First-principles data

Ag2Al2SnS6 [C2/m] by r2SCAN => effective hole mass parallel to b 0.39 m_0, hole effective mass at 8° from the normal to the bc plane 0.91 m_0, hole effective mass at 8° from the c axis 1.6 m_0
Ca$_{4}$AsS$_{2}$Br [I4/mmm, no. 139] by r²SCAN+rVV10 => m$_{h}$* (ab plane) 0.59 m_0, hole eff. mass (c direction) 1.1 m_0
CmI$_{2}$Br [C2/m, no. 12] by r²SCAN+rVV10 => effective hole mass m$_{h}$ parallel to [101] 0.63 m_0, hole eff. mass (3° from [10$\bar{1}$]) 2.8 m_0, effective hole mass parallel to b 2.8 m_0
C$_{10}$H$_{4}$N$_{2}$S$_{6}$ [P$\bar{1}$, no. 2] by r²SCAN+rVV10 => hole eff. mass (29° from [10$\bar{1}$]) 2.1 m_0, hole eff. mass (11° from [1$\bar{1}$1]) 4.5 m_0, m$_{h}$* (17° from b) 6.2 m_0
LiAl$_{5}$Se$_{8}$ [P$\bar{4}$2m, no. 111] by r²SCAN+rVV10 => m$_{h}$* (ab plane) 0.70 m_0
K$_{2}$CaCeSe$_{4}$ [P2/m, no. 10] by r²SCAN+rVV10 => hole effective mass at 17° from the normal to the bc plane 0.99 m_0, effective hole mass parallel to b 1.5 m_0, hole effective mass at 17° from the c axis 5.2 m_0
VN$_{3}$S$_{2}$Cl$_{2}$ [P$\bar{1}$, no. 2] by r²SCAN+rVV10 => m$_{h}$* (18° from b) 2.8 m_0, hole eff. mass (14° from [111]) 3.5 m_0, hole eff. mass (21° from [10$\bar{1}$]) 9.0 m_0
C$_{14}$H$_{8}$N$_{2}$O$_{8}$ [P$\bar{1}$, no. 2] by r²SCAN+rVV10 => hole eff. mass (4° from [011]) 0.97 m_0, hole effective mass at 4° from the normal to the bc plane 19 m_0
Ba$_{3}$Si$_{2}$ [P4$_{3}$2$_{1}$2, no. 96] by r2SCAN => m$_{h}$* (ab plane) 2.5 m_0, hole eff. mass (c direction) 1.5 m_0
tetragonal silver tantalate by r2SCAN => m$_{h}$* (ab plane) 1.5 m_0, hole eff. mass (c direction) 0.96 m_0
CeSb$_{3}$S$_{6}$ [P2$_{1}$/m, no. 11] by r²SCAN+rVV10 => effective hole mass parallel to b 4.3 m_0, hole effective mass along a 48 m_0
Rb$_{2}$Ag$_{2}$F$_{7}$ [P$\bar{1}$, no. 2] by r2SCAN => hole eff. mass (8° from [01$\bar{1}$]) 32 m_0